First-principles data

[DFT-PBEsol] Rb3CdH5 [#140]: unit-cell volume (Z = 4) = 740.7 Å³, volume per atom = 20.57 Å³
[CHGNet 0.3.0 (machine-learned potential)] HfMoV2O8 [#3]: unit-cell volume = 153.2 Å³, number of formula units Z = 1
[EAM (force field)] NiPtCu6 [P4/nmm]: unit-cell volume (16 atoms) = 186.9 Å³
[DFT-r2SCAN] Au: volume of the unit cell = 70.29 Å³, number of atoms in the cell = 4
[DFT-PBE] BaBiO2Br [Cmcm]: cell volume V = 484.0 Å³, number of formula units Z = 4
[PET-OMat-S (machine-learned potential)] rocksalt SrTe [#225]: unit cell volume (Z = 4) = 304.3 Å³
[DFT-r2SCAN] Ir: unit cell volume (4 atoms) = 56.80 Å³
[PBEsol+D3(BJ)-ATM] MgCl2 [#136]: unit cell volume (Z = 2) = 126.1 Å³, volume per atom = 21.02 Å³
[DFT (LDA)] Y2ScInN4 [#166]: volume of the conventional unit cell (hexagonal axes) = 305.5 Å³, number of formula units Z = 3, volume per atom = 12.73 Å³
[DFT-r2SCAN] CdSiP2 [I-42d]: cell volume V (Z = 4) = 339.8 Å³
[PET-OMAD-S (machine-learned potential)] hcp Zn: unit cell volume (2 atoms) = 28.32 Å³
[vdW-DF2] AgInTe2 [#121]: cell volume (Z = 4) = 640.2 Å³
[r²SCAN+SOC] HfWN2 [#187]: conventional cell volume = 50.18 Å³, number of formula units Z = 1, volume per atom = 12.55 Å³
[DFT-r2SCAN] YScCu2Ga2 [#164]: unit cell volume (Z = 1) = 106.6 Å³
[DFT-PBEsol] MoNbCN [P4/mmm]: conventional cell volume (4 atoms) = 41.65 Å³, volume per atom = 10.41 Å³
[DFT-PBEsol] ZrHf3O8 [Pmm2]: volume of the unit cell (12 atoms) = 246.2 Å³
[PET-MAD-S 1.6+D3(BJ) (machine-learned potential)] BSeF [#38]: cell volume V (Z = 2) = 117.9 Å³
[DFT-PBE] PdPb2 [#225]: cell volume (Z = 4) = 317.6 Å³
[r²SCAN+rVV10] Y4SnAsTe2 [#10]: cell volume V = 225.9 Å³, number of atoms in the cell = 8, volume per atom = 28.24 Å³
[HSE06+D3] ZnIn2SnAs4 [I-42m]: unit-cell volume = 413.6 Å³, number of formula units Z = 2
[PET-MAD-S 1.6 (machine-learned potential)] MgHgS2 [#115]: unit cell volume = 97.33 Å³, number of formula units Z = 1, volume per atom = 24.33 Å³
[rev-vdW-DF2] ZnCN2 [#122]: unit cell volume = 428.2 Å³, number of atoms in the cell = 32, volume per atom = 13.38 Å³
[r²SCAN+rVV10] CaSnBi2 [#122]: unit cell volume (16 atoms) = 616.8 Å³
[r²SCAN+U] Sr16CuCr7W8O48 [#2]: unit-cell volume (Z = 1) = 975.2 Å³
[DFT-PBEsol] Ta4VC5 [#71]: unit cell volume = 211.9 Å³, number of atoms in the cell = 20
[MS2] WAl4 [#8]: unit cell volume (30 atoms) = 474.0 Å³, volume per atom = 15.80 Å³
[DFT-HSE06] bixbyite Ti2O3: conventional cell volume = 872.8 Å³, number of formula units Z = 16
[rigid-ion Morse (force field)] BaSrAl4O8 [#1]: unit cell volume = 194.5 Å³, number of atoms in the cell = 14, volume per atom = 13.89 Å³
[DFT-r2SCAN] MnFe3Co4 [#166]: volume of the conventional unit cell (hexagonal axes, Z = 3) = 276.0 Å³, volume per atom = 11.50 Å³
[DFT-PBEsol] NiCo2Si6 [#71]: volume of the unit cell (Z = 2) = 228.1 Å³
[PET-OMAD-S (machine-learned potential)] La8AsP3Se4 [#5]: conventional cell volume = 880.2 Å³, number of formula units Z = 2, volume per atom = 27.51 Å³
[DFT-r2SCAN] Ba4Cu3Ge20 [Pm-3n]: conventional cell volume = 1220 Å³, number of formula units Z = 2